First-principles data

r2SCAN run on cubic ZrFe4Al (F-43m) finished: absorptive part of the interband relative permittivity at 3 eV = 17, absorptive part of the interband relative permittivity at 5 eV = 10
r2SCAN+rVV10 run on tetragonal In4As3S (I-42m) finished: ρ_calc = 5.19 g/cc, energy above the lowest-energy combination of other phases = 111 meV atom⁻¹, atomisation energy per atom = 3.18 eV/atom, density of states at the Fermi level = 0.25 per eV per atom
HSE06 run on trigonal Hf3V2CN4 (P3m1) (remark: doubtful) finished: atomic volume = 10.7 Å³ per atom
PBEsol run on Cu2Al (P21/m) finished: density of states within about 0.2 eV of the Fermi energy = 0.217 states/eV per atom